monoclinic Yb2ZnOsO6 [C2/m]; DFT-r2SCAN; logarithmic derivative of the magnetic moment with respect to volume 0.12; bulk modulus under hydrostatic loading 158 GPa
melt-quenched amorphous Si93O7 (ρ = 2.376 g/cm³); r²SCAN+rVV10 (remark: a learned potential made the glass); Young's modulus 114.479 GPa; average coordination number Z 3.843; average bond length 2.298 Å; formation energy per atom (E_form) -0.025 eV/atom; hydrostatic pressure 1.508 GPa
wurtzite magnesium telluride, iridium-on-magnesium substitution, 6.25% Ir doping; DFT (LDA); calculated energy of the lowest unoccupied state relative to the highest occupied state 0.315 eV
tetragonal Tl2CdPbS4 [P4_2/mcm]; DFT-PBEsol; ΔEf -0.23 eV/atom
amorphous Si33Ge17S50; r²SCAN+rVV10 (remark: a learned potential made the glass); mean Z*_Ge 0.81 e; mean Z*_S -1.50 e; mean Z*_Si 1.83 e
hexagonal Hf2Ta2Al3 [P6/mmm]; DFT-r2SCAN; Drude plasma energy ħΩ_p 3.29 eV; Fermi velocity vF (rms) 3.87 ×10⁵ m/s; resistivity–mean free path product (ρλ) 18.7 ×10⁻¹⁶ Ω m²; ωp,min 2.70 eV; maximum plasma energy ħω_p 3.54 eV; product of bulk resistivity and mean free path (ρ0λ) along the optimal axis 16.0 ×10⁻¹⁶ Ω m²
Ca2CePaP4 [P2/m]; DFT-r2SCAN; electronic density of states N(EF) with SO coupling 0.43 per eV per atom
Mg2SnGeP4 [I-4], (110) surface, ending in MgGeP2 over P, from the bulk band edges; DFT-r2SCAN; CBM depth below vacuum 3.79 eV
rhombohedral CdCN2(01-12) covered by tetragonal MoO2(001); r²SCAN+rVV10; shortest nearest-neighbor distance across the interface 2.16 Å; interface dipole barrier 0.95 eV
In on a Ge(100) substrate; DFT-r2SCAN; interface energy E_int 0.46 J/m^2
trigonal SrCrTeO6 [P-31c]; DFT-r2SCAN; Pugh's ratio B/G 2.23; longitudinal speed of sound 5.84 km s⁻¹; transverse speed of sound 3.09 km s⁻¹; Debye sound velocity vD 3.46 km s⁻¹; ΘD 431 K; κ_min 1.2 W/m·K
SrMg2Au4 [I4/mmm]; DFT-r2SCAN; rigidity modulus 29.0 GPa; Young's modulus 77.5 GPa; negative ratio of transverse to axial strain 0.34; mass per unit volume 10.7 g/cm³; bulk modulus under hydrostatic loading 78.4 GPa; universal elastic anisotropy (AU) 0.53